Calculated properties

Bi2Cu(SeO3)4 (P2_1/c) was studied in r²SCAN and HSE06, where its maximum polar-mode LO frequency ωLO equals 833 1/cm.
Within DFT (r2SCAN), GaP (P42/mnm) is found to have a maximum polar-mode LO frequency ωLO of 414 1/cm. In the lab, GaP (F-43m) shows a zone-centre LO phonon of 50.2 meV (Raman scattering).
In2Te3 (Cc) was studied in r²SCAN and r²SCAN+rVV10, where its maximum polar-mode LO frequency ωLO equals 197 1/cm.
CdC2H3PO3·H2O (Pmn2_1) was studied in r²SCAN and r²SCAN+rVV10, where its maximum polar-mode LO frequency ωLO equals 3541 1/cm.
Within DFT (r2SCAN), LaP3O9·3H2O (P-6) is found to have a maximum polar-mode LO frequency ωLO of 3738 1/cm.
Within DFT (r2SCAN), CdIn2GeN4 (I-42m) is found to have a maximum polar-mode LO frequency ωLO of 713 1/cm.
Within r²SCAN+U and HSE06, Ca2FeAl2Si3O12(OH) (P21/m) is found to have a maximum polar-mode LO frequency ωLO of 3547 1/cm.
Within r²SCAN and r²SCAN+rVV10, C6H6CuN5 (Pmmn) is found to have a maximum polar-mode LO frequency ωLO of 3107 1/cm.